[r2SCAN+U] Y2FeSbO7 (Imma): E_f = -2.80 eV atom⁻¹
[DFT (r2SCAN)] IrIn (C2/m): hyperbolic bandwidth = 0.00 eV, absorptive part ε_2 of the interband dielectric function averaged from 800 to 2500 nm = 37
[DFT (r2SCAN)] CaAu3Zn2 (Cmcm): intensity reflection coefficient at 450 nm = 63 %, intensity reflection coefficient at 550 nm = 70 %, intensity reflection coefficient at 633 nm = 71 %, intensity reflection coefficient at 650 nm = 71 %
[r2SCAN+rVV10] In5Bi3 (I4/mcm): cell volume per atom = 28.2 Å³ per atom
[r2SCAN+D3(BJ)] AgF2 (Immm), +4.5% (010) biaxial strain, out-of-plane dimension fixed: mean density of states in a window of roughly ±0.2 eV centred on E_F = 0.461 states/eV per atom, mean Fermi velocity ⟨v_F⟩ = 2.544 10⁵ m/s, E(ε) − E(0) = 28.87 meV/atom, average in-plane stress (tensile positive) = 7.454 GPa
[DFT (r2SCAN)] SrTaO3 (Pnma), at T = 600 K: percentage ratio of third-order to harmonic forces under classical thermal sampling = 20, 4ph percentage of the scattering rate of heat-carrying modes = 26, coherences' conductivity κ_C as a percentage of total lattice thermal conductivity = 19
[r2SCAN with HSE06 band edges] AgGeSiP3 (Cm), point defect Al_Si, Δμ at the growth limit of lowest defect ΔH_f: ΔH_f (E_F = E_VBM + E_g/2) = -0.04 eV
[r2SCAN+rVV10] Sr3Ce2HfP6 (C2/m): E_f = -1.46 eV atom⁻¹
[DFT (r2SCAN)] Mg3Pt4B3 (I-43d): intensity reflection coefficient at 450 nm = 47 %, intensity reflection coefficient at 550 nm = 56 %, intensity reflection coefficient at 633 nm = 57 %, intensity reflection coefficient at 650 nm = 57 %
[r2SCAN+D3(BJ)] Lu3H3I2ClBr3 (Cm): hole effective mass (harmonic mean over directions) = 1.531 m0
[DFT (r2SCAN)] Y1.25Lu3.75Ge3 (P63/mcm), random solid solution: cell volume per atom = 23.4 Å³ per atom
[r2SCAN+rVV10] NaSbPo2 (C2/c): theoretical energy gap = 0.00 eV